Simulation summary

According to DFT-r2SCAN, tetragonal Rh2CaGeP (space group I4mm) has a unit-cell volume (Z = 2) of 167.5 Å³.
At the DFT-r2SCAN level, monoclinic SnNiCu2O4 (space group P2/m) shows a unit-cell volume (Z = 1) of 96.87 Å³.
At the PET-MAD-S 1.6 (machine-learned potential) level, cubic GaY3N4 (space group P-43m) shows a unit-cell volume (8 atoms) of 131.0 Å³.
According to r2SCAN+rVV10, orthorhombic CuNb2Si2 (space group Immm) has a unit-cell volume of 144.1 Å³, a number of atoms in the cell of 10 and a volume per atom of 14.41 Å³.
At the PW91 level, orthorhombic GaAuSSe (space group I2_12_12_1) shows a unit-cell volume of 376.9 Å³ and a number of formula units Z of 4.
According to BEEF-vdW, Ba3SrGe2O8 (space group Amm2) has a unit-cell volume of 421.4 Å³, a number of formula units Z of 2 and a volume per atom of 15.05 Å³.
At the DFT-PBEsol level, monoclinic ScIn3Cu4O8 (space group P2/m) shows a unit-cell volume of 215.0 Å³, a number of atoms in the cell of 16 and a volume per atom of 13.44 Å³.
At the DFT-PBE level, GaAl2P3 (space group Cc) shows a unit-cell volume (Z = 4) of 500.7 Å³ and a volume per atom of 20.86 Å³.
According to DFT-PBEsol, Pb3Mg5S8 (space group P3m1) has a unit-cell volume (16 atoms) of 420.3 Å³.
At the DFT-PBEsol level, tetragonal MoV3C4 (space group I4/mmm) shows a unit-cell volume of 292.0 Å³ and a number of formula units Z of 4.
According to r2SCAN+rVV10, KScS2 (space group R-3m) has a unit-cell volume (hexagonal axes) of 271.9 Å³ and a number of formula units Z of 3.
According to DFT-PBE, tetragonal Sn2PbCaCs4Br12 (space group I4/mmm) has a unit-cell volume of 1639 Å³ and a number of formula units Z of 2.
According to MACE-MPA-0 (machine-learned potential), tetragonal TaFePb2O6 (space group P4/mmm) (remark: not the ground state) has a unit-cell volume (10 atoms) of 132.8 Å³ and a volume per atom of 13.28 Å³.
At the DFT-r2SCAN level, monoclinic TaLi3O4 (space group P2/c) shows a unit-cell volume (Z = 6) of 446.4 Å³.
According to LAK, potassium red bronze (Mo3KO9) has a unit-cell volume (52 atoms) of 711.9 Å³.
According to r2SCAN0, orthorhombic InBa2SbSe5 (space group Cmc2_1) has a unit-cell volume (36 atoms) of 1092 Å³.
According to DFT-r2SCAN, hexagonal CoBa3N3 (space group P6_3/m) has a unit-cell volume (Z = 2) of 319.2 Å³ and a volume per atom of 22.80 Å³.
According to r2SCAN+U+rVV10, rhombohedral RuNiCl6 (space group R-3) has a unit-cell volume (hexagonal axes) of 483.4 Å³, a number of formula units Z of 3 and a volume per atom of 20.14 Å³.
According to SCAN+rVV10, orthorhombic MoTiTe4 (space group Pmmn) has a unit-cell volume (12 atoms) of 312.5 Å³.
According to DFT-PBEsol, In4BP2Sb3 (space group R3m) has a unit-cell volume (hexagonal axes, 30 atoms) of 821.3 Å³.
At the PET-OMAD-S (machine-learned potential) level, ZnSnF6 (space group Pm) shows a unit-cell volume (Z = 1) of 103.8 Å³.
According to DFT-HSE06, CsErZnTe3 (space group Cmcm) has a unit-cell volume (24 atoms) of 881.8 Å³ and a volume per atom of 36.74 Å³.
At the DFT-r2SCAN level, tetragonal W2LaN3 (space group P4/mmm) shows a unit-cell volume (36 atoms) of 479.9 Å³.
At the MACE-MPA-0 (machine-learned potential) level, Nb2Ni2SiGe (space group Imma) shows a unit-cell volume (24 atoms) of 340.3 Å³.
At the PET-OMat-S (machine-learned potential) level, Magnéli phase V5O9 (space group P-1) shows a unit-cell volume of 299.2 Å³ and a number of atoms in the cell of 28.
According to DFT (LDA), rhombohedral Ag3IrSr4 (space group R-3m) has a unit-cell volume (hexagonal axes) of 588.0 Å³ and a number of atoms in the cell of 24.
According to r2SCAN+D4, Ga4TeSeS2 (space group P3m1) has a unit-cell volume of 196.0 Å³ and a number of formula units Z of 1.
According to DFT-r2SCAN, orthorhombic Tc4ThGe2 (space group Cmmm) has a unit-cell volume (Z = 2) of 243.6 Å³.
At the r2SCAN+rVV10 level, monoclinic Zr3O7 (space group P2_1/m) shows a unit-cell volume of 228.8 Å³, a number of formula units Z of 2 and a volume per atom of 11.44 Å³.
According to DFT-r2SCAN, orthorhombic ZrSrBaO4 (space group Cmme) has a unit-cell volume (112 atoms) of 1816 Å³.
According to DFT-HSE06, hexagonal InZrSc (space group P6_3/mmc) has a unit-cell volume of 135.4 Å³ and a number of atoms in the cell of 6.
At the DFT-PBEsol level, Na3AsS4 (space group Pmn21) shows a unit-cell volume of 376.2 Å³, a number of atoms in the cell of 16 and a volume per atom of 23.51 Å³.